With r²SCAN+rVV10, we obtain for Eu(OH)Cl·2H2O (space group P21) a cell volume per atom of 11.5 Å3/atom.